Simulation summary

According to r2SCAN+rVV10, AgAlSSe (Cc) has a V/N of 23 Å3/atom.

At the r2SCAN meta-GGA level, Ca<sub>8</sub>Ge<sub>5</sub>O<sub>28</sub>Si<sub>3</sub>Zn<sub>4</sub> (P1) shows a V/N of 13 Å3/atom.

At the r2SCAN meta-GGA level, Hf8Tl3PbC4 (Pmm2) shows a V/N of 18 Å3/atom.

At the MS1 level, GaSbSn (P-3m1) shows a V/N of 31 Å3/atom.

According to r2SCAN meta-GGA, Ge<sub>2</sub>PdRuSi<sub>2</sub> (R-3m) has a V/N of 16 Å3/atom.

According to r2SCAN meta-GGA, Al<sub>4</sub>RuSc<sub>5</sub> (P4/mmm) has a V/N of 19 Å3/atom.

According to r2SCAN+rVV10, Zr2HfNbSe8 (C2/m) (-1% biaxial strain in the (100) plane) has a V/N of 24 Å3/atom.

According to PET-OMat-S (machine-learned potential), CrMn<sub>3</sub>Nb<sub>2</sub>Ni<sub>6</sub> (C2/m) has a V/N of 12 Å3/atom.